DFT results

| Crystal | Space group | Case | Theory | Result |
|---|---|---|---|---|
| ordered Mg0.75Zn0.25O | No. 139 | (001) plane strained biaxially by +1.2% | rigid-ion Morse (force field) | total energy per atom referenced to zero strain 2.630 meV per atom; mean in-plane normal stress in the tension-positive convention 3.616 GPa |
| 2H-ZnS | - | (0001) plane strained biaxially by +3%, remaining dimensions unchanged | DFT (LDA) | total energy per atom referenced to zero strain 19.01 meV per atom; mean in-plane normal stress in the tension-positive convention 5.333 GPa |
| fcc Ca | Fm-3m | +4.5% shear strain between [001] and [110] | MEAM (force field) | total energy per atom referenced to zero strain 2.779 meV per atom; shear stress σ_s 0.455 GPa |
| MgZn2O3 | I-4m2 | -1% biaxial strain in the (100) plane | rigid-ion Morse (force field) | total energy per atom referenced to zero strain 1.517 meV per atom; mean in-plane normal stress in the tension-positive convention -2.036 GPa |
| hexagonal Li3P | No. 194 | (0001) plane strained biaxially by -2% | PET-OMat-S (machine-learned potential) | total energy per atom referenced to zero strain 4.606 meV per atom; mean in-plane normal stress in the tension-positive convention -2.630 GPa |
| fluorite CaF2 | - | +0.5% strain applied along the [001] axis | DFT (r2SCAN) | total energy per atom referenced to zero strain -0.062 meV per atom; σ (uniaxial, tension positive) 0.758 GPa |
| argutite (GeO2) | - | (001) plane strained biaxially by +1%, remaining dimensions unchanged | DFT-PBEsol | total energy per atom referenced to zero strain 2.366 meV per atom; mean in-plane normal stress in the tension-positive convention 4.281 GPa |
| ordered Sc0.5Al0.5N | No. 123 | -0.5% strain applied along the [110] axis | CHGNet 0.3.0 (machine-learned potential) | total energy per atom referenced to zero strain 0.142 meV per atom; σ (uniaxial, tension positive) -0.751 GPa |
| Mg2PBr | No. 156 | (0001) plane strained biaxially by -3.6% | DFT-PBE | total energy per atom referenced to zero strain 22.67 meV per atom; mean in-plane normal stress in the tension-positive convention -4.530 GPa |
| shandite-type Ni3Sn2S2 | No. 166 | +2.4% strain applied along the [0001] axis | MACE-MPA-0 (machine-learned potential) | total energy per atom referenced to zero strain 2.888 meV per atom; σ (uniaxial, tension positive) 2.273 GPa |
| Mo | Im-3m | +3% uniaxial strain along [111], other dimensions held | spline MEAM (force field) | total energy per atom referenced to zero strain 15.68 meV per atom; σ (uniaxial, tension positive) 10.41 GPa |
| GaBAs2 | No. 160 | +3% axial strain along [0001] at fixed cross-section | DFT-PBEsol | total energy per atom referenced to zero strain 10.72 meV per atom; σ (uniaxial, tension positive) 6.279 GPa |
| Sn3PO4F3 | R3 | +1.6% uniaxial strain along [1-100] | DFT-PBE | total energy per atom referenced to zero strain -0.003 meV per atom; σ (uniaxial, tension positive) 0.275 GPa |
| ordered Sc0.75In0.25N | No. 12 | (001) plane strained biaxially by -1% | PET-OMAD-S+D3(BJ) (machine-learned potential) | total energy per atom referenced to zero strain 3.101 meV per atom; mean in-plane normal stress in the tension-positive convention -4.495 GPa |
| CdHgS2 | P-4m2 | +2.25% shear strain between [110] and [001] | PBE+D3(BJ) | total energy per atom referenced to zero strain 0.916 meV per atom; shear stress σ_s 0.507 GPa |
| BaPbOS | No. 160 | -1% strain applied along the [0001] axis | MACE-MPA-0 (machine-learned potential) | total energy per atom referenced to zero strain 0.344 meV per atom; σ (uniaxial, tension positive) -0.443 GPa |
| La2GaAlO6 | No. 12 | (001) plane strained biaxially by -0.5% | SevenNet-0 (machine-learned potential) | total energy per atom referenced to zero strain 0.572 meV per atom; mean in-plane normal stress in the tension-positive convention -1.578 GPa |
| hcp Re | No. 194 | (10-10) plane strained biaxially by -3% | PET-MAD-S 1.6 (machine-learned potential) | total energy per atom referenced to zero strain 44.64 meV per atom; mean in-plane normal stress in the tension-positive convention -18.62 GPa |
| AlBP2 | No. 160 | (11-20) plane strained biaxially by -1% | DFT-PBE | total energy per atom referenced to zero strain 2.600 meV per atom; mean in-plane normal stress in the tension-positive convention -2.592 GPa |
| zinc-blende AlAs | No. 216 | -1.2% strain applied along the [110] axis | PET-OMAD-S (machine-learned potential) | total energy per atom referenced to zero strain 1.089 meV per atom; σ (uniaxial, tension positive) -1.233 GPa |
| zinc-blende AlP | - | +3.6% strain applied along the [110] axis | PET-OMat-S+D3(BJ) (machine-learned potential) | total energy per atom referenced to zero strain 9.419 meV per atom; σ (uniaxial, tension positive) 4.176 GPa |
| Na2PtH4 | I4/mmm | +1.5% biaxial strain in the (100) plane | DFT-PBEsol | total energy per atom referenced to zero strain 0.810 meV per atom; mean in-plane normal stress in the tension-positive convention 0.820 GPa |
| diamond (C) | - | (001) plane strained biaxially by +1.6%, remaining dimensions unchanged | RPBE | total energy per atom referenced to zero strain 9.561 meV per atom; mean in-plane normal stress in the tension-positive convention 17.22 GPa |
| 2H-Si0.5Ge0.5 | - | (0001) plane strained biaxially by +3.6%, remaining dimensions unchanged | Tersoff (force field) | total energy per atom referenced to zero strain 34.65 meV per atom; mean in-plane normal stress in the tension-positive convention 6.699 GPa |